Computed values

Fe6 Ge1 Mn3 Si2 (Immm)
functional: PBEsol
cell volume: 256.6 Å³
number of atoms in the cell: 24

Ag4 P10 Pb1 (R3m)
functional: r2SCAN
cell volume (hexagonal axes): 955.8 Å³
number of formula units Z: 3